First-principles data

Within r²SCAN, Sc₈PTe₄Se₃ in R-3m, #166 is found to have a unit cell volume (hexagonal axes, 48 atoms) of 1087 Å³.
GaBP₂ in R3m, #160 was studied in PBE+D4, where its unit cell volume (hexagonal axes, Z = 3) equals 187.3 Å³ and its volume per atom equals 15.61 Å³.
BaPbLaFeO₆ in P-1, #2 was studied in r2SCAN+U, where its unit cell volume (Z = 2) equals 278.6 Å³ and its volume per atom equals 13.93 Å³.
Within r2SCAN+D3, Tl₄PbTe₃ in I4/mcm, #140 is found to have a unit cell volume of 1039 Å³ and a number of atoms in the cell of 32.
Within r²SCAN, NbIrCo₄ in F-43m, #216 is found to have a unit cell volume of 297.3 Å³, a number of formula units Z of 4 and a volume per atom of 12.39 Å³.
Within r2SCAN+rVV10, α-zirconium nitride bromide is found to have a unit cell volume of 128.9 Å³ and a number of atoms in the cell of 6.
LaAl in P2₁/m, #11 was studied in MACE-MPA-0 (machine-learned potential), where its unit cell volume (4 atoms) equals 118.8 Å³.
Within rev-vdW-DF2, SnBiSbTe₄ in R3m, #160 is found to have a unit cell volume (hexagonal axes) of 704.6 Å³ and a number of atoms in the cell of 21.
Within r2SCAN+U+rVV10, InMoI₂Br₄ in Pmma, #51 is found to have a unit cell volume (16 atoms) of 541.0 Å³ and a volume per atom of 33.81 Å³.
Within r2SCAN+rVV10, pyrite-type lead dioxide in Pa-3, #205 is found to have a unit cell volume of 153.0 Å³, a number of atoms in the cell of 12 and a volume per atom of 12.75 Å³.
LuCd4O(BO3)3 in Cm was studied in PBE, where its unit cell volume (36 atoms) equals 438.5 Å³.
Within r²SCAN, LiAl₃ in P6₃/mmc, #194 is found to have a unit cell volume (Z = 2) of 128.1 Å³.
CaNbO₃(OH) in P2₁, #4 was studied in r²SCAN, where its unit cell volume (Z = 2) equals 161.1 Å³.
Hf₄Ag₃Au₅ in I4mm, #107 was studied in r²SCAN, where its unit cell volume equals 447.9 Å³ and its number of formula units Z equals 2.
Li₃VS₃Te in R3m, #160 was studied in HSE06, where its unit cell volume (hexagonal axes, Z = 3) equals 673.9 Å³ and its volume per atom equals 28.08 Å³.
YRh₂GeAs in I4mm, #107 was studied in SG4, where its unit cell volume (Z = 2) equals 169.8 Å³.
SnTaTe₂ in P-6m2, #187 was studied in r2SCAN+rVV10, where its unit cell volume (4 atoms) equals 112.2 Å³ and its volume per atom equals 28.05 Å³.
Within PBEsol, AgGaSeTe in P3m1, #156 is found to have a unit cell volume of 110.0 Å³ and a number of atoms in the cell of 4.
Within HSE06, Fr2YInI6 in Fm-3m is found to have a unit cell volume (Z = 4) of 2069 Å³.
InAlN₂ in P3m1, #156 was studied in PBEsol, where its unit cell volume equals 155.0 Å³ and its number of formula units Z equals 3.
LiC6 in P6/mmm was studied in r2SCAN+rVV10, where its unit cell volume (7 atoms) equals 58.03 Å³.
Within HSEsol, wurtzite-stannite Cu₂CdSiS₄ is found to have a unit cell volume (16 atoms) of 301.0 Å³.
Mn₂Ni₄HgSi in R-3m, #166 was studied in PBEsol, where its unit cell volume (hexagonal axes) equals 291.9 Å³ and its number of atoms in the cell equals 24.
MnPt₂Ga in Fm-3m, #225 was studied in OFR2, where its unit cell volume (Z = 4) equals 232.3 Å³.
SrPdTe in P-6m2, #187 was studied in AM05+SOC, where its unit cell volume (Z = 1) equals 78.24 Å³ and its volume per atom equals 26.08 Å³.
InGaO₃ in R3c, #161 was studied in PBEsol, where its unit cell volume (hexagonal axes, Z = 6) equals 330.0 Å³ and its volume per atom equals 11.00 Å³.
MgZn3S2Te2 in Pm was studied in SevenNet-0 (machine-learned potential), where its unit cell volume equals 203.6 Å³ and its number of formula units Z equals 1.
Zn₂CuAs in Fm-3m, #225 was studied in PET-OMat-S (machine-learned potential), where its unit cell volume equals 252.2 Å³ and its number of atoms in the cell equals 16.
Within r2SCAN+D3, LaRu4Sb12 in Im-3 is found to have a unit cell volume (34 atoms) of 800.7 Å³ and a volume per atom of 23.55 Å³.
Ga₃PAs₂ in P3m1, #156 was studied in r²SCAN, where its unit cell volume equals 132.5 Å³, its number of formula units Z equals 1 and its volume per atom equals 22.09 Å³.
LaZnNiGe2 in I-4m2 was studied in PET-OMat-S (machine-learned potential), where its unit cell volume (Z = 2) equals 184.5 Å³ and its volume per atom equals 18.45 Å³.
Within optB86b-vdW, potassium fluoride in Fm-3m, #225 is found to have a unit cell volume of 151.0 Å³ and a number of formula units Z of 4.